- Co2Be9Ge (P-4m2), double counting: fixed, bands: r2scan, kelvin: 600: r²SCAN+DMFT at 600 K with a fixed double counting magnetic-ion contribution to the states at the poorer edge of the DMFT gap (0 if there is no gap or a wide band sets it) 0.00 %, electronic heat capacity coefficient by DMFT 4 mJ/(mol K²)
- Ti4TaB6 (Cmmm): r²SCAN+DMFT at 600 K with a fixed double counting magnetic-ion contribution to the states at the poorer edge of the DMFT gap (0 if there is no gap or a wide band sets it) 0.00 %, electronic heat capacity coefficient by DMFT 11.7 mJ/(mol K²)
- Hf<sub>2</sub>TiNi<sub>9</sub> (R-3m, #166), double counting: fixed, bands: pbesol, kelvin: 600: PBEsol+DMFT at 600 K with a fixed double counting magnetic-ion contribution to the states at the poorer edge of the DMFT gap (0 if there is no gap or a wide band sets it) 0.00 %, electronic heat capacity coefficient by DMFT 12 mJ/(mol K²)
- Ti<sub>3</sub>C<sub>2</sub>N (Immm, #71): PBEsol+DMFT at 600 K with a fixed double counting magnetic-ion contribution to the states at the poorer edge of the DMFT gap (0 if there is no gap or a wide band sets it) 0.00 %, electronic heat capacity coefficient by DMFT 3.876 mJ/(mol K²)
- Sc<sub>4</sub>Co<sub>3</sub>NiIn<sub>2</sub> (Amm2, #38), double counting: fixed, bands: r2scan, kelvin: 600: r²SCAN+DMFT at 600 K with a fixed double counting magnetic-ion contribution to the states at the poorer edge of the DMFT gap (0 if there is no gap or a wide band sets it) 0.00 %, electronic heat capacity coefficient by DMFT 34 mJ/(mol K²)
- DyFeAl4 (P21/m), double counting: fixed, bands: r2scan, kelvin: 600: r²SCAN+DMFT at 600 K with a fixed double counting (remark: 4f levels left out) magnetic-ion contribution to the states at the poorer edge of the DMFT gap (0 if there is no gap or a wide band sets it) 0.00 %, electronic heat capacity coefficient by DMFT 11.10 mJ/(mol K²)
- Mn<sub>2</sub>NiAl<sub>3</sub> (P-3m1, #164), double counting: fixed, bands: r2scan, kelvin: 600: r²SCAN+DMFT at 600 K with a fixed double counting magnetic-ion contribution to the states at the poorer edge of the DMFT gap (0 if there is no gap or a wide band sets it) 0.00 %, electronic heat capacity coefficient by DMFT 97.2 mJ/(mol K²)
- Ti<sub>4</sub>O<sub>3</sub>N (Pm-3m, #221): r²SCAN+DMFT at 600 K magnetic-ion contribution to the states at the poorer edge of the DMFT gap (0 if there is no gap or a wide band sets it) 0.00 %, electronic heat capacity coefficient by DMFT 16 mJ/(mol K²)
- Ti<sub>2</sub>Nb<sub>2</sub>C<sub>3</sub> (C2/m, #12): r²SCAN+DMFT at 600 K with a fixed double counting magnetic-ion contribution to the states at the poorer edge of the DMFT gap (0 if there is no gap or a wide band sets it) 0.00 %, electronic heat capacity coefficient by DMFT 5.46 mJ/(mol K²)
- Cr<sub>3</sub>NiGe<sub>4</sub> (R3, #146), double counting: fixed, bands: r2scan, kelvin: 600: r²SCAN+DMFT at 600 K with a fixed double counting magnetic-ion contribution to the states at the poorer edge of the DMFT gap (0 if there is no gap or a wide band sets it) 0.00 %, electronic heat capacity coefficient by DMFT 40.8 mJ/(mol K²)
- Ti<sub>2</sub>CrMn<sub>2</sub>C<sub>2</sub> (I4/mmm, #139), double counting: fixed, bands: r2scan, kelvin: 600: r²SCAN+DMFT at 600 K with a fixed double counting magnetic-ion contribution to the states at the poorer edge of the DMFT gap (0 if there is no gap or a wide band sets it) 0.00 %, electronic heat capacity coefficient by DMFT 27.3 mJ/(mol K²)
- MAX-phase Ti<sub>2</sub>GaN: PBEsol+DMFT at 600 K with a fixed double counting magnetic-ion contribution to the states at the poorer edge of the DMFT gap (0 if there is no gap or a wide band sets it) 0.00 %, electronic heat capacity coefficient by DMFT 5.00 mJ/(mol K²)
- Ti3C2H (R3m): PBEsol+DMFT at 600 K with a fixed double counting magnetic-ion contribution to the states at the poorer edge of the DMFT gap (0 if there is no gap or a wide band sets it) 0.00 %, electronic heat capacity coefficient by DMFT 6.54 mJ/(mol K²)
- Y<sub>6</sub>Ni<sub>2</sub>Ag (Immm, #71): r²SCAN+DMFT at 600 K with a fixed double counting magnetic-ion contribution to the states at the poorer edge of the DMFT gap (0 if there is no gap or a wide band sets it) 0.00 %, electronic heat capacity coefficient by DMFT 23.4 mJ/(mol K²)
- TiMnFeAl (F-43m, #216), double counting: fixed, bands: r2scan, kelvin: 600: r²SCAN+DMFT at 600 K with a fixed double counting magnetic-ion contribution to the states at the poorer edge of the DMFT gap (0 if there is no gap or a wide band sets it) 0.00 %, electronic heat capacity coefficient by DMFT 47.6 mJ/(mol K²)
- CaNi<sub>2</sub>H<sub>2</sub> (I4/mmm, #139), double counting: fixed, bands: pbesol, kelvin: 600: PBEsol+DMFT at 600 K with a fixed double counting magnetic-ion contribution to the states at the poorer edge of the DMFT gap (0 if there is no gap or a wide band sets it) 0.00 %, electronic heat capacity coefficient by DMFT 24.5 mJ/(mol K²)